Computed values

Q: What does r2SCAN give for orthorhombic TmCrB4 (Pbam)?
A: The unit-cell volume (Z = 4) is 229.2 Å³.

Q: What does r2SCAN give for ScAlO<sub>3</sub> (P6<sub>3</sub>cm)?
A: The unit-cell volume is 307.2 Å³, the number of atoms in the cell is 30 and the volume per atom is 10.24 Å³.

Q: What does r2SCAN give for V<sub>9</sub>Ni<sub>2</sub>Si (P-3c1)?
A: The unit-cell volume is 301.0 Å³, the number of formula units Z is 2 and the volume per atom is 12.54 Å³.

Task: estimate the r2SCAN+rVV10 result for Rb<sub>2</sub>AgSrI<sub>5</sub> (Cmc2<sub>1</sub>).
Answer: unit-cell volume 1477 Å³ and number of atoms in the cell 36

Task: estimate the rigid-ion Morse (force field) result for GeSi<sub>2</sub>O<sub>6</sub> (C2).
Answer: unit-cell volume 247.3 Å³ and number of formula units Z 2

Task: estimate the SevenNet-l3i5 (machine-learned potential) result for ScPt<sub>2</sub>Ni (Cmmm).
Answer: unit-cell volume 121.0 Å³, number of atoms in the cell 8 and volume per atom 15.13 Å³

Q: What does PBEsol give for β-Ta<sub>2</sub>H?
A: The unit-cell volume (Z = 2) is 76.05 Å³.

Task: estimate the PBEsol result for TiNi4S4 (I-42m).
Answer: unit-cell volume 272.2 Å³ and number of atoms in the cell 18

Task: estimate the r2SCAN result for Hf<sub>6</sub>ON<sub>2</sub> (P-31m).
Answer: unit-cell volume 138.8 Å³, number of formula units Z 1 and volume per atom 15.42 Å³

Task: estimate the r2SCAN result for BaAgBi (P63/mmc).
Answer: unit-cell volume (Z = 2) 201.1 Å³

Task: estimate the PET-OMAD-S (machine-learned potential) result for CuNi<sub>2</sub>Al<sub>3</sub> (P4/mmm).
Answer: unit-cell volume 72.53 Å³, number of formula units Z 1 and volume per atom 12.09 Å³

Task: estimate the PET-OMAD-S (machine-learned potential) result for In3Ga2P4Sb (Cm).
Answer: unit-cell volume (20 atoms) 495.7 Å³

Q: What does r2SCAN give for LaIr<sub>4</sub>In<sub>2</sub>Ge<sub>4</sub> (I-42m)?
A: The unit-cell volume is 422.2 Å³ and the number of atoms in the cell is 22.

Q: What does r2SCAN give for MgCo<sub>2</sub>B<sub>2</sub> (I4/mmm)?
A: The unit-cell volume (10 atoms) is 96.27 Å³.

Task: estimate the revPBE result for BeAl6O10 (P21/c).
Answer: unit-cell volume (136 atoms) 1236 Å³ and volume per atom 9.090 Å³

Q: What does PBEsol give for MnAu2Ga (Fm-3m)?
A: The unit-cell volume is 252.1 Å³ and the number of atoms in the cell is 16.

Q: What does r2SCAN give for Ag3In2GaO6 (C2/m)?
A: The unit-cell volume (24 atoms) is 331.7 Å³ and the volume per atom is 13.82 Å³.

Task: estimate the EAM (force field) result for PdNi (Pmmn).
Answer: unit-cell volume 52.58 Å³ and number of formula units Z 2

Q: What does LDA give for α-Ta2C (P-3m1)?
A: The unit-cell volume is 40.35 Å³, the number of formula units Z is 1 and the volume per atom is 13.45 Å³.

Q: What does r2SCAN give for NaVMoO<sub>6</sub> (Cm)?
A: The unit-cell volume (Z = 2) is 231.5 Å³ and the volume per atom is 12.86 Å³.

Task: estimate the PBEsol result for Cu3Au-type Ni<sub>3</sub>Pt.
Answer: unit-cell volume (4 atoms) 46.63 Å³

Task: estimate the LDA result for Ba<sub>2</sub>Se<sub>3</sub> (P-1).
Answer: unit-cell volume 158.0 Å³ and number of atoms in the cell 5

Q: What does r2SCAN give for ScZr<sub>3</sub>Pd<sub>4</sub> (I4/mmm)?
A: The unit-cell volume (16 atoms) is 294.9 Å³.

Q: What does r2SCAN0+SOC give for KZrAsO<sub>5</sub> (C2/c)?
A: The unit-cell volume (Z = 4) is 459.6 Å³.

Q: What does r2SCAN give for Mg2Fe3In (R-3m)?
A: The unit-cell volume (hexagonal axes, Z = 3) is 299.0 Å³ and the volume per atom is 16.61 Å³.

Q: What does r2SCAN+U give for AcMnAsO<sub>6</sub> (P312)?
A: The unit-cell volume (9 atoms) is 115.4 Å³.

Task: estimate the BEEF-vdW result for Ca<sub>3</sub>ZnCd<sub>3</sub> (Imm2).
Answer: unit-cell volume 399.1 Å³ and number of atoms in the cell 14

Task: estimate the r2SCAN+rVV10 result for Lu<sub>2</sub>CdIn<sub>4</sub>Sn (I4/mmm).
Answer: unit-cell volume 370.7 Å³, number of formula units Z 2 and volume per atom 23.17 Å³

Q: What does r2SCAN+rVV10 give for KInP (C2/m)?
A: The unit-cell volume is 343.4 Å³, the number of atoms in the cell is 12 and the volume per atom is 28.62 Å³.

Task: estimate the WC result for hexagonal close-packed Li.
Answer: unit-cell volume (2 atoms) 40.58 Å³

Task: estimate the r2SCAN+rVV10 result for CsRb<sub>2</sub>BiF<sub>6</sub> (R3).
Answer: unit-cell volume (hexagonal axes) 670.1 Å³ and number of formula units Z 3

Task: estimate the MACE-MPA-0 (machine-learned potential) result for AgSn2 (R-3m) (remark: doubtful).
Answer: unit-cell volume (hexagonal axes, Z = 3) 238.7 Å³ and volume per atom 26.53 Å³